Calculated properties

When CaTi(BO3)2 [R-3] (at T = 300 K) is calculated with DFT-r2SCAN, the lattice thermal conductivity within one 100 nm grain (a) is 7.7 W/(m K), the lattice thermal conductivity within one 100 nm grain (b) is 7.7 W/(m K) and the lattice thermal conductivity within one 100 nm grain (c) is 4.2 W/(m K). When CsCeCuS3 [Cmcm] (at 300 K) is calculated with r2SCAN+rVV10, the lattice thermal conductivity within one 100 nm grain (a) is 2.5 W/(m K), the lattice thermal conductivity within one 100 nm grain (b) is 0.77 W/(m K) and the lattice thermal conductivity within one 100 nm grain (c) is 2.1 W/(m K). We ran DFT-r2SCAN on Dy2O2(SO4) [C2/c] (at 300 K) and found that its lattice thermal conductivity within one 100 nm grain (a) is 2.1 W/(m K), its lattice thermal conductivity within one 100 nm grain (b) is 4.2 W/(m K) and its lattice thermal conductivity within one 100 nm grain (c) is 3.9 W/(m K). We ran DFT-r2SCAN on In4GeS3 [I4/mmm] (at T = 300 K) (remark: metallic, and in good metals electrons carry most of the heat; the lattice part leaves out scattering by electrons, so may be too high) and found that its lattice thermal conductivity within one 100 nm grain (a) is 1.5 W/(m K), its lattice thermal conductivity within one 100 nm grain (b) is 1.5 W/(m K) and its lattice thermal conductivity within one 100 nm grain (c) is 1.1 W/(m K). We ran DFT-r2SCAN on YBO3 [Cmcm] (at 300 K) and found that its lattice thermal conductivity within one 100 nm grain (a) is 3.9 W/(m K), its lattice thermal conductivity within one 100 nm grain (b) is 4.3 W/(m K) and its lattice thermal conductivity within one 100 nm grain (c) is 6.1 W/(m K). When SrCa2O3 [P-3m1] (at 300 K) is calculated with DFT-r2SCAN, the lattice thermal conductivity within one 100 nm grain (a) is 6.8 W/(m K), the lattice thermal conductivity within one 100 nm grain (b) is 6.8 W/(m K) and the lattice thermal conductivity within one 100 nm grain (c) is 4.5 W/(m K). When beta-LFP (at T = 600 K) is calculated with r2SCAN+U, the lattice thermal conductivity within one 100 nm grain (a) is 3.0 W/(m K), the lattice thermal conductivity within one 100 nm grain (b) is 3.0 W/(m K) and the lattice thermal conductivity within one 100 nm grain (c) is 3.1 W/(m K). When NbOI3 (niobium oxide triiodide) [C2] (at T = 300 K) is calculated with r2SCAN+rVV10, the lattice thermal conductivity within one 100 nm grain (a) is 0.36 W/(m K), the lattice thermal conductivity within one 100 nm grain (b) is 6.5 W/(m K) and the lattice thermal conductivity within one 100 nm grain (c) is 0.37 W/(m K). We ran r2SCAN+rVV10 on Ba2CaGa2P4 [C2/m] (at T = 600 K) and found that its lattice thermal conductivity within one 100 nm grain (a) is 0.90 W/(m K), its lattice thermal conductivity within one 100 nm grain (b) is 1.8 W/(m K) and its lattice thermal conductivity within one 100 nm grain (c) is 0.83 W/(m K). We ran DFT-r2SCAN on SrAl2P2 [P63/mmc] (at T = 600 K) and found that its lattice thermal conductivity within one 100 nm grain (a) is 4.5 W/(m K), its lattice thermal conductivity within one 100 nm grain (b) is 4.5 W/(m K) and its lattice thermal conductivity within one 100 nm grain (c) is 2.2 W/(m K).